DFT results

Q: What does r2SCAN+rVV10 with HSE06 band edges give for hexagonal Co (0001) deposited on cubic BN (111)B (remark: this method failed a lab check: a barrier's change between two metals on one substrate)?
A: The n-type barrier height is 3.29 eV and the p-type barrier height is 2.50 eV.

Q: What does r2SCAN+rVV10 give for AgMnP2S6 (space group C2)?
A: The formation enthalpy is -0.4 eV per atom.

Q: What does r2SCAN+rVV10 give for LaCe2I6 (space group P-1, No. 2)?
A: The formation enthalpy is -1.6 eV per atom.

Task: estimate the r2SCAN+rVV10 result for Cu2Hg2SnSe5 (space group Cc).
Answer: total magnetic moment per atom 0.0 μB per atom

Task: estimate the r²SCAN result for Rb4BeH6 (space group Cm, No. 8).
Answer: zz component of the Be electric-field-gradient tensor in its principal axis system -0.082 ×10²¹ V/m², η of the EFG at Be 0.59, absolute value of the nuclear quadrupole coupling constant of beryllium 0.105 MHz and max. NQR freq. (Be) 0.055 MHz

Q: What does r2SCAN+rVV10 with HSE06 band edges give for cubic Pt (111) deposited on trigonal Ag2BaS2 (0001) (remark: this method failed a lab check: a barrier's change between two metals on one substrate)?
A: The n-type barrier height is 1.03 eV and the p-type barrier height is 0.956 eV.

Task: estimate the BLYP result for CaPtLi2 (space group P4/mmm, No. 123).
Answer: lowest zone-center optical phonon frequency (negative if imaginary) -47.91 cm^-1

Q: What does r²SCAN give for PbBiO(PO4) (space group P-1)?
A: The ε∞ is 4.06, the ionic dielectric constant is 16.7, the refr. index is 2.02, the birefringence is 0.062, the sub-bandgap reflectance is 0.113 and the αe is 14.7 Å³ per formula unit.

Task: estimate the r²SCAN result for Mg2ZrO4 (space group C2/m).
Answer: mean Bader atomic volume of magnesium 4.9 Å^3, mean Bader atomic volume of zirconium 10.4 Å^3 and mean Bader atomic volume of oxygen 17.5 Å^3

Q: What does AM05 give for W3Mo (space group C2/m, No. 12)?
A: The electronic density of states near the Fermi level (within about 0.4 eV) is 0.518 states/eV per atom.

Task: estimate the r²SCAN result for Sc3S4 (space group C2/m, No. 12).
Answer: Sc–S nearest-neighbor distance 2.54 Å

Q: What does r²SCAN give for MoMnPt6 (space group P4/mmm, No. 123)?
A: The real part of the dielectric function at 633 nm is -2.0 and the imaginary permittivity ε″ at 633 nm is 39.

Q: What does r²SCAN give for Ba3SrTa2O9 (space group P63/mmc) (remark: has imaginary modes)?
A: The ε∞ is 3.70, the refr. index is 1.92, the birefringence is 0.083, the sub-bandgap reflectance is 0.100, the αe is 28.2 Å³ per formula unit and the highest infrared-active longitudinal optical mode frequency is 833 cm^-1.

Q: What does HSE06 give for a Bi atom occupying a Pb lattice site (BiPb) (next to 6 Te) in Pb3Sn3SeTe5 (space group P2/m, No. 10) (site fraction 1/6)?
A: The calculated energy gap between occupied and unoccupied states is 0.000 eV.

Q: What does r²SCAN give for RaNiO3 (space group R-3m, No. 166)?
A: The formation enthalpy is -1.8 eV per atom.

Q: What does r2SCAN+rVV10 give for a-Ge0.28Te0.45Se0.1S0.17 (remark: a learned potential made the glass)?
A: The specific heat capacity in the harmonic approximation at 500 K is 0.268 kJ/(kg K) and the specific heat capacity in the harmonic approximation at 600 K is 0.270 kJ/(kg K).

Q: What does r²SCAN give for BaAsF5 (space group Pbcm, No. 57) (remark: without LO-TO splitting)?
A: The highest phonon wavenumber at q = 0 (without LO–TO splitting) is 587 cm^-1.

Q: What does r2SCAN+rVV10 give for rhombohedral RbLuO2 (0001) with a hexagonal Sc2O2S (0001) overlayer?
A: The work per unit area to separate the interface into two free surfaces is 0.26 J/m2, the minimum interfacial distance is 3.31 Å and the interfacial dipole shift is 1.60 eV.

Task: estimate the r2SCAN shifted to the HSE06 gap result for K2InCl5·H2O (space group Pnma).
Answer: refractive index n along [100] at λ = 589 nm 1.65, index of refraction along b at a wavelength of 589 nm 1.68 and n (E ∥ c, λ = 589 nm) 1.66

Q: What does r²SCAN give for magnesium metasilicate post-perovskite (space group Cmcm, No. 63)?
A: The root-mean-square displacement of Mg along one axis at 298 K is 0.078 Å, the root-mean-square displacement of Si along one axis at 298 K is 0.051 Å and the root-mean-square displacement of O along one axis at 298 K is 0.058 Å.

Q: What does r2SCAN shifted to the HSE06 gap give for CuGaSeS (space group Cc, No. 9)?
A: The RI (λ = 589 nm, ⊥ ab plane) is 2.99, the index of refraction along b at a wavelength of 589 nm is 3.05 and the refractive index n along [100] at λ = 589 nm is 3.06.

Task: estimate the r2SCAN+rVV10 result for CaFeP (space group P4/nmm, No. 129).
Answer: reflectivity (450 nm) 37 %, reflectivity (550 nm) 44 %, reflectivity (633 nm) 43 % and reflectivity (650 nm) 43 %

Task: estimate the r²SCAN result for CaZn2P2 (space group P-3m1, No. 164) (remark: without LO-TO splitting).
Answer: highest phonon wavenumber at q = 0 (without LO–TO splitting) 303 cm^-1

Q: What does r2SCAN+rVV10 give for CN3SO2F3 (space group P21/c)?
A: The first-neighbor distance r(N–N) is 1.12 Å, the C–F nearest-neighbor distance is 1.32 Å and the S–O nearest-neighbor distance is 1.42 Å.